Simulation summary

crystal; symmetry; theory; remark; result
ZnCu4Ni; P-6, #174; DFT (r2SCAN); -; unit cell volume (6 atoms) 69.06 Å³
vacancy-ordered double perovskite Rb2TiCl6; Fm-3m; PET-OMAD-S (machine-learned potential); -; "unit cell volume 971.6 Å³; number of formula units Z 4; volume per atom 26.99 Å³"
CaCdBi; I4/mmm; DFT (r2SCAN); -; unit cell volume (12 atoms) 341.3 Å³
BaSrTi2O6 (BST50); R3m, #160; DFT (r2SCAN); -; "unit cell volume (hexagonal axes) 374.6 Å³; number of atoms in the cell 30"
SnAg3Sr4; Pmm2, #25; DFT-PBEsol; -; "unit cell volume 250.4 Å³; number of formula units Z 1"
TiPt3; P63/mmc; DFT (r2SCAN); -; "unit cell volume 120.6 Å³; number of atoms in the cell 8"
delafossite silver aluminate; R-3m, #166; DFT-PBEsol; -; "unit cell volume (hexagonal axes) 131.9 Å³; number of atoms in the cell 12"
MgSc2C4; P2/m, #10; DFT (r2SCAN); -; unit cell volume (7 atoms) 85.40 Å³
HgNi6Mn; P4/mmm, #123; DFT (LDA); -; "unit cell volume 89.86 Å³; number of formula units Z 1"
chalcopyrite zinc tin arsenide; -; DFT (r2SCAN); -; "unit cell volume 404.6 Å³; number of formula units Z 4; volume per atom 25.29 Å³"
Cr3Ge; Pm-3n; MACE-MPA-0 (machine-learned potential); -; unit cell volume (8 atoms) 96.55 Å³
Cd2STe; Pmn21, #31; r²SCAN+D3(BJ)+SOC; -; "unit cell volume 234.9 Å³; number of formula units Z 2"
Pb3Br2F4; P-3m1; r²SCAN+rVV10; -; "unit cell volume 205.5 Å³; number of formula units Z 1"
Cs4IBr3; Pm-3m, #221; DFT-PBEsol; -; "unit cell volume 394.5 Å³; number of formula units Z 1; volume per atom 49.32 Å³"
NiAgCu2; P4/mmm; DFT (r2SCAN); -; "unit cell volume 50.40 Å³; number of atoms in the cell 4"
Ti3C; Cmcm, #63; DFT (r2SCAN); -; unit cell volume (16 atoms) 213.4 Å³
Ca3Al2GeAs; Imm2; DFT (r2SCAN); -; "unit cell volume 341.0 Å³; number of atoms in the cell 14; volume per atom 24.36 Å³"
SnPbP2; P3m1, #156; r²SCAN+D3(BJ); -; "unit cell volume 122.1 Å³; number of formula units Z 1"
InCuSn2; P4/mmm, #123; DFT (LDA); -; "unit cell volume (Z = 1) 85.71 Å³; volume per atom 21.43 Å³"
Cu2CeSi2; I4/mmm, #139; HSEsol; -; "unit cell volume 162.8 Å³; number of formula units Z 2"
Ga2AlCuIr4; Amm2, #38; DFT-PBEsol; -; "unit cell volume 427.3 Å³; number of formula units Z 4; volume per atom 13.35 Å³"
Pb2ZnFeO6; R3; r²SCAN+U; -; "unit cell volume (hexagonal axes) 372.6 Å³; number of atoms in the cell 30"
AlTe (aluminum monotelluride); R-3m, #166; r²SCAN+D3(BJ); -; "unit cell volume (hexagonal axes) 376.0 Å³; number of formula units Z 6; volume per atom 31.33 Å³"
Y4Sb3Se; Pmm2; PET-OMAD-S (machine-learned potential); -; unit cell volume (8 atoms) 225.5 Å³
CsLiCdSe2; I-4m2; PET-OMAD-S (machine-learned potential); -; "unit cell volume 273.8 Å³; number of atoms in the cell 10; volume per atom 27.38 Å³"
ZnMgTi2Sc4N2; I4/mmm, #139; r²SCAN+rVV10; -; "unit cell volume 324.5 Å³; number of formula units Z 2"
TiAlCu2; P4mm; EAM (force field); -; "unit cell volume 58.76 Å³; number of atoms in the cell 4"
Ag2Al2Se2TeS; P1; DFT-PBEsol; -; "unit cell volume 194.9 Å³; number of atoms in the cell 8; volume per atom 24.37 Å³"
Al2CuCo2; Cm, #8; EAM (force field); doubtful: it relaxed to a cell whose proportions differ from the given one's by over 8%; unit cell volume (10 atoms) 133.4 Å³
GaBiO3; Cmc21, #36; r²SCAN+rVV10; -; "unit cell volume 256.4 Å³; number of formula units Z 4; volume per atom 12.82 Å³"
MgCdZn8O10; P3m1; DFT-PBEsol; -; "unit cell volume 244.9 Å³; number of atoms in the cell 20"
Al3PtCoNi; P4mm, #99; PET-OMat-S (machine-learned potential); -; "unit cell volume (6 atoms) 76.71 Å³; volume per atom 12.79 Å³"